Simulation summary

Formula & Symmetry & Case & Method & Azimuthally averaged tensile surface stress [N/m] \\
\hline
Ca₂AuSi₂(010) surface & C2/m & terminated by Ca₂AuSi₂ over Ca₂AuSi₂ & r²SCAN & 0.7 \\
EuCo₂As₂(101) surface & I4/mmm & terminated by As over Co & r²SCAN & 0.7 \\